{"formula": "monoclinic Fe9Ir3B4", "sg": "Pm", "xc": "r2SCAN", "cell volume [Å³]": 169.4, "number of formula units Z": 1, "volume per atom [Å³]": 10.59}
{"formula": "monoclinic cadmium pyroantimonate (Cd2Sb2O7)", "sg": "C2/m", "xc": "r2SCAN", "cell volume V [Å³]": 343.3, "number of atoms in the cell": 22}
{"formula": "monoclinic Hf2TiS6", "sg": "C2/m", "xc": "SevenNet-l3i5+D3(BJ) (machine-learned potential)", "unit cell volume [Å³]": 368.4, "number of atoms in the cell": 18, "volume per atom [Å³]": 20.46}
{"formula": "tetragonal Ca2SiTe4", "sg": "I-42m", "xc": "AM05", "volume of the conventional unit cell [Å³]": 534.3, "number of atoms in the cell": 14}